- Sr(O2)2 [I4/mcm, #140]: r2SCAN meta-GGA cell volume V 307.6 Å³, number of atoms in the cell 20
- RbNaCu4Cl4I2 [Pm, #6]: r2SCAN meta-GGA cell volume V 305.9 Å³, number of formula units Z 1
- Sr3MgHF7 [Amm2, #38]: SevenNet-0 (machine-learned potential) cell volume V (24 atoms) 362.8 Å³
- ScRhP [P-62m, #189]: r2SCAN meta-GGA cell volume V (Z = 3) 135.5 Å³